First-principles data

Ti3TaC (Pm-3m) by PBEsol+DMFT => electronic specific heat coefficient Cel/T 12.295 mJ/(mol K²)
Cr4ZnC2As (P-6m2, no. 187) by r²SCAN => distance to the convex hull 102 meV atom⁻¹, cohesive energy Ec 4.21 eV/atom, density of states at the Fermi level 0.35 per eV per atom, unenhanced Sommerfeld coefficient γ 6.48 mJ/(mol K²), mass density 6.42 g/cm3
In3P2As (Imm2, no. 44) by PBEsol => min. optical phonon freq. at Γ (imag. as negative) 54.88 cm⁻¹, mean linear expansion coefficient α at room temperature 4.690 ppm/°C, Gruneisen gamma at room temperature 0.608, CP(T = 300 K) 138.48 J/(mol K), entropy (298.15 K) 207.72 J/(mol K)
Hf2NiAsP (P6_3/mmc, no. 194) by r²SCAN => distance to the convex hull 7 meV atom⁻¹, cohesive energy Ec 5.88 eV/atom, density of states at the Fermi level 0.17 per eV per atom, unenhanced Sommerfeld coefficient γ 1.95 mJ/(mol K²), mass density 10.67 g/cm3, SOC-corrected formation energy -1.148 eV/atom
MgRuCo2C (P4/mmm), -3% biaxial strain in the (001) plane by PBEsol+DMFT => electronic specific heat coefficient Cel/T 19.075 mJ/(mol K²)
ZrNi2Si2 (I4/mmm, no. 139), at 7.5 GPa by PBEsol => min. optical phonon freq. at Γ (imag. as negative) 186.3 cm⁻¹, mean linear expansion coefficient α at room temperature 7.034 ppm/°C, Gruneisen gamma at room temperature 1.643, CP(T = 300 K) 109.40 J/(mol K), entropy (298.15 K) 117.35 J/(mol K)
TiAsTe (Immm, no. 71) by PBEsol+DMFT at 600 K with a fixed double counting => DMFT magnetic-ion character of the band-edge states (lesser of the two edge values, 0 if there is no gap or a broad band defines it) 0.00 %, electronic heat capacity coefficient by DMFT 0.924 mJ/(mol K²)
Li4Cu2AsP (Pmn2_1, no. 31) by r²SCAN, harmonic, at constant volume => CV(298 K) from r2SCAN harmonic phonons 176.8 J/(mol K)
KLiSi2O5 (P21) by r²SCAN => phonon contribution to the entropy (T = 50 K) 13.5 J/(mol K), phonon contribution to the entropy (T = 100 K) 43.2 J/(mol K), phonon contribution to the entropy (T = 200 K) 102.6 J/(mol K), phonon contribution to the entropy (T = 298 K) 155.7 J/(mol K), phonon contribution to the entropy (T = 600 K) 277.2 J/(mol K), phonon contribution to the entropy (T = 1000 K) 381.6 J/(mol K)
PdNiO2 (R-3m, no. 166) by PBEsol+DMFT => electronic specific heat coefficient Cel/T 27.160 mJ/(mol K²)
orthorhombic barium indate (Ba2In2O5) by r²SCAN => phonon contribution to the entropy (T = 50 K) 25.2 J/(mol K), phonon contribution to the entropy (T = 100 K) 79.2 J/(mol K), phonon contribution to the entropy (T = 200 K) 175.5 J/(mol K), phonon contribution to the entropy (T = 298 K) 247.5 J/(mol K), phonon contribution to the entropy (T = 600 K) 391.5 J/(mol K), phonon contribution to the entropy (T = 1000 K) 503.1 J/(mol K)
Gd5Y3O12 (I2_12_12_1, no. 24) by r²SCAN => heat capacity at 50 K and constant volume 66 J/(mol K), heat capacity at 100 K and constant volume 178 J/(mol K), heat capacity at 200 K and constant volume 340 J/(mol K), heat capacity at 298 K and constant volume 410 J/(mol K), heat capacity at 600 K and constant volume 474 J/(mol K), heat capacity at 1000 K and constant volume 490 J/(mol K)
V5As (Cmmm, no. 65) by r²SCAN => distance to the convex hull 74 meV atom⁻¹, cohesive energy Ec 4.65 eV/atom, density of states at the Fermi level 0.55 per eV per atom, unenhanced Sommerfeld coefficient γ 7.74 mJ/(mol K²), mass density 6.86 g/cm3
beta-lead(II) oxide (PbO) (Pbcm, no. 57) by r²SCAN+rVV10 => phonon contribution to the entropy (T = 50 K) 12.4 J/(mol K), phonon contribution to the entropy (T = 100 K) 27.4 J/(mol K), phonon contribution to the entropy (T = 200 K) 50.4 J/(mol K), phonon contribution to the entropy (T = 298 K) 67.0 J/(mol K), phonon contribution to the entropy (T = 600 K) 99.8 J/(mol K), phonon contribution to the entropy (T = 1000 K) 124.6 J/(mol K) [measured: standard entropy = 68.701 J/(mol K) (yellow, powder, 298.15 K, low-temperature calorimetry)]
alpha-titanium nitride iodide (TiNI) by r²SCAN+rVV10 => phonon contribution to the entropy (T = 50 K) 11.4 J/(mol K), phonon contribution to the entropy (T = 100 K) 28.8 J/(mol K), phonon contribution to the entropy (T = 200 K) 58.5 J/(mol K), phonon contribution to the entropy (T = 298 K) 81.3 J/(mol K), phonon contribution to the entropy (T = 600 K) 128.1 J/(mol K), phonon contribution to the entropy (T = 1000 K) 165.0 J/(mol K)
CdGaSbTe (R3m, no. 160) by r²SCAN+rVV10 => heat capacity at 50 K and constant volume 44.8 J/(mol K), heat capacity at 100 K and constant volume 75.2 J/(mol K), heat capacity at 200 K and constant volume 92.4 J/(mol K), heat capacity at 298 K and constant volume 96.4 J/(mol K), heat capacity at 600 K and constant volume 98.8 J/(mol K), heat capacity at 1000 K and constant volume 99.6 J/(mol K)
chromium(II) oxide (CrO) (Cccm, no. 66) by r²SCAN+U => phonon contribution to the entropy (T = 50 K) 2.0 J/(mol K), phonon contribution to the entropy (T = 100 K) 8.8 J/(mol K), phonon contribution to the entropy (T = 200 K) 24.4 J/(mol K), phonon contribution to the entropy (T = 298 K) 38.0 J/(mol K), phonon contribution to the entropy (T = 600 K) 68.0 J/(mol K), phonon contribution to the entropy (T = 1000 K) 92.4 J/(mol K)
KLaSiSe4 (P2_1, no. 4) by r²SCAN+rVV10 => heat capacity at 50 K and constant volume 72.8 J/(mol K), heat capacity at 100 K and constant volume 121.1 J/(mol K), heat capacity at 200 K and constant volume 152.6 J/(mol K), heat capacity at 298 K and constant volume 163.1 J/(mol K), heat capacity at 600 K and constant volume 171.5 J/(mol K), heat capacity at 1000 K and constant volume 173.6 J/(mol K)
TlCoUS3 (Cmcm, no. 63) by r²SCAN => heat capacity at 50 K and constant volume 55.2 J/(mol K), heat capacity at 100 K and constant volume 95.4 J/(mol K), heat capacity at 200 K and constant volume 130.2 J/(mol K), heat capacity at 298 K and constant volume 139.8 J/(mol K), heat capacity at 600 K and constant volume 147.0 J/(mol K), heat capacity at 1000 K and constant volume 148.8 J/(mol K)
Zr3VS8 (R-3m, no. 166), 2D sheet, 1-layer by PBEsol+DMFT => electronic specific heat coefficient Cel/T 47.64 mJ/(mol K²)
YTiMnSi2 (I-4m2, no. 119) by r²SCAN => distance to the convex hull 59 meV atom⁻¹, cohesive energy Ec 4.97 eV/atom, density of states at the Fermi level 0.53 per eV per atom, unenhanced Sommerfeld coefficient γ 6.20 mJ/(mol K²), mass density 4.73 g/cm3
La2Rh4Bi3Sb (P-4m2, no. 115) by r²SCAN => distance to the convex hull 38 meV atom⁻¹, cohesive energy Ec 4.57 eV/atom, density of states at the Fermi level 0.56 per eV per atom, unenhanced Sommerfeld coefficient γ 13.3 mJ/(mol K²), mass density 10.31 g/cm3, SOC-corrected formation energy -0.622 eV/atom
Cu2BeGeS4 (I-42m, no. 121) by r²SCAN => heat capacity at 50 K and constant volume 39.2 J/(mol K), heat capacity at 100 K and constant volume 88.0 J/(mol K), heat capacity at 200 K and constant volume 148.0 J/(mol K), heat capacity at 298 K and constant volume 172.0 J/(mol K), heat capacity at 600 K and constant volume 192.0 J/(mol K), heat capacity at 1000 K and constant volume 196.8 J/(mol K)
In4Bi3P (P-43m, no. 215) by r²SCAN => mean linear expansion coefficient α at room temperature 5.296 ppm/°C, Gruneisen gamma at room temperature 0.574, CP(T = 300 K) 193.20 J/(mol K), entropy (298.15 K) 366.56 J/(mol K)